Computed values

We ran r²SCAN on a neutral Si vacancy in CrB-type strontium monosilicide (Si-rich conditions) and found that its unrelaxed formation energy E_f is 2.04 eV.
We ran r²SCAN on a neutral O vacancy in SrGa2O4 (space group P21/c) (site 4e at 0.26 0.59 0.54, O-rich) and found that its unrelaxed formation energy E_f is 4.86 eV and its total moment difference (final − initial) is 0.0 μB.
We ran r2SCAN+rVV10 on a neutral Ho vacancy in Ho6CoTe2 (space group P-62m) (3f position, fractional coordinates 0.4, 0, 0, Ho-rich chemical potential) and found that its unrelaxed formation energy E_f is 1.88 eV.
We ran r²SCAN on a neutral S vacancy in FeTa3S6 (space group P6322) (S-rich) and found that its unrelaxed formation energy E_f is 3.89 eV and its total moment difference (final − initial) is 0.5 μB.
We ran r2SCAN+rVV10 on a neutral Ge vacancy in Sc4GeTe4 (space group C2/m) (Ge-rich conditions) and found that its unrelaxed formation energy E_f is 3.09 eV and its total moment difference (final − initial) is 0.0 μB.
We ran r²SCAN on a neutral S vacancy in Mo3S4 (space group P-1) (Wyckoff 2i, x = 0.06, y = 0.77, z = 0.98, sulfur-rich growth) and found that its unrelaxed formation energy E_f is 3.50 eV and its total moment difference (final − initial) is 0.1 μB.
When a neutral In vacancy in In2TeS2 (space group I4_1md) (In-rich conditions) is calculated with r2SCAN+rVV10, the unrelaxed formation energy E_f is 5.25 eV and the total moment difference (final − initial) is 1 μB.